Task: estimate the r2SCAN result for ZrSr2F8 (C2/m).
Answer: volume per atom 13.4 A^3/atom